Calculated properties

We ran r2SCAN with HSE06 band edges on O vacancy in La3YO6 (space group R-3) (site 18f at 0.03 0.21 0.41, in the growth that favours it most) (remark: further charges may be stable) and found that its E_form (E_F at midgap) is -1.18 eV.
When a Cl-for-O substitution in dirubidium tungstate (space group C2/m) (Wyckoff position 8j (0.14, 0.27, 0.08), chemical potential limit giving the lowest defect formation energy) is calculated with r2SCAN with HSE06 band edges (remark: further charges may be stable), the E_form (E_F at midgap) is 1.78 eV.
When Pb on Bi's site in Bi2Ti4O11 (space group C2/c) (in the growth that favours it most) is calculated with r2SCAN with HSE06 band edges, the E_form (E_F at midgap) is 0.29 eV.
We ran r2SCAN with HSE06 band edges on a missing Al atom in iron trialuminide (space group P42/mnm) (growth environment most conducive to this defect, lattice site 4c (0, 0.5, 0)) (remark: further charges may be stable) and found that its E_form (E_F at midgap) is 2.72 eV.
We ran r2SCAN with HSE06 band edges on O on N's site in Sr2O(CN2) (space group R-3m) (in the growth that favours it most) and found that its E_form (E_F at midgap) is 1.55 eV.
We ran r2SCAN+rVV10 with HSE06 band edges on a Se-for-Te substitution in GeTe4Zr (space group Cmc21) (4a site at x = 0, y = 0.22, z = 0.42, growth conditions giving the lowest defect formation energy) and found that its E_form (E_F at midgap) is 0.04 eV.
When antisite N on the I sublattice in thorium nitride iodide (space group P4/nmm) (at the chemical potential limit most favorable to the defect) is calculated with r2SCAN+rVV10 with HSE06 band edges, the E_form (E_F at midgap) is 2.90 eV.
We ran r2SCAN with HSE06 band edges on B on Al's site in YAB (YAl3(BO3)4) (space group R32) (in the growth that favours it most) (remark: further charges may be stable) and found that its E_form (E_F at midgap) is 2.68 eV.